Computed values

Within r²SCAN, Ca3CuGa3Si2 [P-62m, hexagonal] is found to have a formation energy from the elements of -0.5 eV atom⁻¹.
Within DD-r2SCANH with spin-orbit coupling, Ba3WO6 [Fm-3m] is found to have a theoretical E_g of 5.0 eV.
A V_{Cd} center in ordered Hg0.75Cd0.25S [I-42m, tetragonal] (in the growth that favours it most) was studied in r2SCAN+rVV10 with HSE06 band edges (remark: further charges may be stable), where its ΔE_f(q = +4) with the Fermi energy at the VBM equals -0.17 eV, its ΔE_f(q = +3) with the Fermi energy at the VBM equals 0.34 eV, its ΔE_f(q = +2) with the Fermi energy at the VBM equals 0.37 eV, its ΔE_f(q = 0) with the Fermi energy at the VBM equals 1.44 eV and its ΔE_f(q = -2) with the Fermi energy at the VBM equals 2.72 eV.
Within r²SCAN, type III KGdP4O12 is found to have a depth of the other spin channel's band edge below the valence band maximum of 0.01 eV and an opposite-spin conduction band edge above the CBM of 1.16 eV.
The (001) face of DyAgSe2 [P2_12_12_1, orthorhombic] (top layer Se, then DyAg, Se and Se) was studied in r²SCAN (remark: 4f levels left out), where its directionally averaged tensile surface stress equals 0.6 N/m.
Within r²SCAN, Ti2V4Al3C3 [C2/c, monoclinic] is found to have a modulus of elasticity in shear of 129 GPa, an elastic modulus (E) of 311 GPa, a Poisson's ratio (μ) of 0.20, a crystallographic density D_x of 4.65 g/cm³, a bulk modulus under hydrostatic loading of 175 GPa and a universal anisotropy index A^U of 0.03.
Within r2SCAN+rVV10, PuOI [P4/nmm, tetragonal] is found to have a principal EFG component V_zz at the O site of 0.85 ×10²¹ V/m², a quadrupole asymmetry parameter for oxygen of 0.80, an O quadrupolar coupling constant C_Q (absolute value) of 0.525 MHz, a max. NQR freq. (O) of 0.143 MHz, a principal EFG component V_zz at the I site of -4.23 ×10²¹ V/m² and a quadrupole asymmetry parameter for iodine of 0.44.
LaPdCuGa2 [P4/nmm, tetragonal] was studied in r²SCAN, where its ρλ product along the least favorable axis equals 23.0 ×10⁻¹⁶ Ω m².
Within r2SCAN+rVV10, Pd(100) [Fm-3m]/PbS(100) [Fm-3m] is found to have a closest atomic contact across the interface of 2.33 angstrom.
Ni5ZnTe [P4/mmm, tetragonal] was studied in r²SCAN, where its real part of the dielectric function at 633 nm equals -14 and its ε_2 at 633 nm equals 20.
amorphous As16In8Te76 was studied in r2SCAN+rVV10, where its dens. equals 5.572 g/cm³, its elastic modulus (E) equals 19.341 GPa, its average coordination number equals 2.523, its average bond length d_avg equals 2.776 angstrom and its formation energy equals 0.033 eV atom⁻¹.
Pt3Au6ZnHg2 [Cmm2, orthorhombic] was studied in PBEsol, where its longitudinal sound velocity v_l (polycrystalline) equals 3.333 km s⁻¹, its shear sound speed (polycrystalline) equals 1.291 km s⁻¹ and its θ_D from elastic constants equals 170.4 K.
Within r²SCAN, BaNd2CoS5 [I4/mcm, tetragonal] (at 300 K) is found to have a 50% quantile of the κ_L-weighted phonon frequency distribution of 41 1/cm and a 90% quantile of the κ_L-weighted phonon frequency distribution of 131 1/cm.
CuIn2Se2S2 [C2] was studied in HSE06, where its highest Cu on-site moment magnitude within atom-centered spheres equals 0.40 μ_B and its highest Se on-site moment magnitude within atom-centered spheres equals 0.13 μ_B.
YCo6Si6 [P6/mmm] was studied in r²SCAN, where its ρλ product along the least favorable axis equals 55.3 ×10⁻¹⁶ Ω m².
LiCrTe2 [P-3m1] was studied in WC (remark: without LO-TO splitting), where its top zone-centre optical mode equals 279 1/cm.
LiF(100) [Fm-3m] on top of ZnGa2O4(100) [Fd-3m], coincidence cell 2 was studied in r2SCAN+rVV10 with HSE06 band edges, where its E_v(LiF) - E_v(ZnGa2O4) equals -0.584 eV and its E_c(LiF) - E_c(ZnGa2O4) equals 6.85 eV.
Within r2SCAN+rVV10 with HSE06 band edges, Ba2BiSbO6(11-20) [R-3] on top of TiPtGe(110) [F-43m] is found to have an E_v(Ba2BiSbO6) - E_v(TiPtGe) of -1.28 eV.
Y3MnGaS7 [P63] was studied in r²SCAN, where its average phonon frequency of the Y atoms equals 133 1/cm, its average phonon frequency of the Mn atoms equals 149 1/cm, its average phonon frequency of the Ga atoms equals 189 1/cm and its average phonon frequency of the S atoms equals 240 1/cm.
Rb2VBr4Cl2 [I4/mmm, tetragonal] was studied in r2SCAN+U+rVV10 shifted to the HSE06 gap, where its theoretical offset of the absorption onset above the band gap equals 0.39 eV, its direct-transition absorption onset at α = 10 × 10⁴ cm⁻¹ equals 2.48 eV, its α at 589 nm (direct transitions only) equals 0.52 per μm and its η_max of an ideal 0.5 μm thick solar cell (direct transitions only) equals 16.1 %.
Within r2SCAN+rVV10, NaScSnBr6 [P-31c] is found to have a principal EFG component V_zz at the Na site of 0.129 ×10²¹ V/m², a quadrupole asymmetry parameter for sodium of 0.00, a Na quadrupolar coupling constant C_Q (absolute value) of 0.324 MHz, a max. NQR freq. (Na) of 0.162 MHz, a principal EFG component V_zz at the Sc site of -0.069 ×10²¹ V/m² and a quadrupole asymmetry parameter for scandium of 0.00.
Within r2SCAN+rVV10 shifted to the HSE06 gap, Cs2RuCl6 [Fm-3m, cubic] is found to have an α at 589 nm (direct transitions only) of 0.051 per μm and a η_max of an ideal 0.5 μm thick solar cell (direct transitions only) of 10.4 %.
TaNiIr [P6_3/mmc, hexagonal] was studied in r²SCAN, where its Ni quadrupolar coupling constant C_Q (absolute value) equals 2.48 MHz and its max. NQR freq. (Ni) equals 1.24 MHz.
ZnGaAlSe4 [I-4, tetragonal] was studied in r²SCAN, where its formation energy relative to the convex hull equals 1 meV per atom, its crystal binding energy relative to isolated atoms equals 3.45 eV atom⁻¹ and its crystallographic density D_x equals 4.68 g/cm³.
A Cr_{Ge} center in BeGeN2 [Pna2_1, orthorhombic] was studied in r2SCAN with HSE06 band edges, where its no. of unpaired e⁻ (charge +2) equals 0.00, its no. of unpaired e⁻ (charge +1) equals 1, its no. of unpaired e⁻ (charge 0) equals 2, its no. of unpaired e⁻ (charge -1) equals 3 and its no. of unpaired e⁻ (charge -2) equals 4.
Mg2Rh5GeB2 [P4/mbm, tetragonal] was studied in r²SCAN, where its ω_p equals 2.84 eV, its r.m.s. Fermi speed equals 4.51 ×10⁵ m/s, its λ × ρ_0 equals 30.3 ×10⁻¹⁶ Ω m², its min. plasma freq. equals 2.54 eV, its highest plasma frequency ω_p in any direction equals 3.37 eV and its ρλ product along the best axis equals 22.5 ×10⁻¹⁶ Ω m².
SnTeSe [C2/m, monoclinic] (at 300 K) was studied in r2SCAN+rVV10, where its intragranular κ_lat along the a axis (grain size 100 nm) equals 1.1 W/m-K, its b-axis lattice thermal conductivity of a single 100 nm grain equals 3.5 W/m-K and its phonon thermal conductivity in the c direction inside one 100 nm grain equals 3.1 W/m-K.
Within r2SCAN+rVV10, NbRh3(110) [Pm-3m]/CaS(100) [Fm-3m], coincidence cell 2 is found to have a closest atomic contact across the interface of 2.43 angstrom and an interfacial dipole shift of 1.63 eV.
C14H17NO5 [P2_1, monoclinic] was studied in r²SCAN, where its non-SOC r2SCAN band gap equals 2.75 eV.
Within r2SCAN with spin–orbit coupling, As2TeSe2 [R-3m, rhombohedral] (remark: The undoped crystal's own electrons and holes change the coefficient by 10 μV/K or more up to 10¹⁹ per cm³ at 600 K and up to 10²⁰ at 900 K, and the second set's often at heavier doping and lower temperature too. Those values, of which some even have their sign reversed, hang on the gap, and on giving electrons and holes the same relaxation time. r2SCAN usually makes a gap too narrow. HSE06 gives these bands a gap of 0.52 eV) is found to have an intrinsic a-axis conductivity normalised by the relaxation time τ at 300 K of 0.013 ×10¹⁸ per Ω m s, an intrinsic a-axis conductivity normalised by the relaxation time τ at 600 K of 0.72 ×10¹⁸ per Ω m s, an intrinsic a-axis conductivity normalised by the relaxation time τ at 900 K of 3.6 ×10¹⁸ per Ω m s, an intrinsic c-axis conductivity per unit relaxation time (σ_c/τ) at T = 300 K of 0.0090 ×10¹⁸ per Ω m s, an intrinsic c-axis conductivity per unit relaxation time (σ_c/τ) at T = 600 K of 0.45 ×10¹⁸ per Ω m s and an intrinsic c-axis conductivity per unit relaxation time (σ_c/τ) at T = 900 K of 2.0 ×10¹⁸ per Ω m s.
Sr2Pd5Sb2 [P4/mmm, tetragonal] was studied in r²SCAN, where its average volume per atom equals 22 Å3/atom.
Within r2SCAN+rVV10, amorphous Si10As15Te75 (remark: a learned potential made the glass; its conductivities tend to be high) is found to have a minimum thermal conductivity at 300 K (Cahill-Pohl model) of 0.23 W/m-K, a glass-limit thermal conductivity from Cahill's formula for T ≫ Θ_D of 0.23 W/m-K, a speed of sound (longitudinal) of 2.16 km s⁻¹ and a transverse acoustic velocity of 1.16 km s⁻¹.